Computed values

L10 PtCd was studied in DFT (r2SCAN), where its calculated band gap equals 0.00 eV.

Within DFT (r2SCAN), A15 V3Au (Pm-3n) is found to have a D(E) averaged from about 0.2 eV below to about 0.2 eV above E_F of 1.628 states/eV per atom.

calcium silicon nitride (No. 122) was studied in DFT (r2SCAN), where its formation energy from the elements equals -1.43 eV atom⁻¹.

Within hybrid DFT (HSE06), Cs2RbInF6 (Fm-3m) is found to have a calculated smallest direct band-gap energy E_g,dir of 7.92 eV.